Computed values

## ordered MoGe<sub>0.25</sub>Sn<sub>0.75</sub> in P-6m2
HSE06 results
unit cell volume: 142.2 Å³
number of atoms in the cell: 8